Calculated properties

NiCo3 (Pmmn)
functional: DFT-LDA
magnetic moment: 5.32 μB/formula unit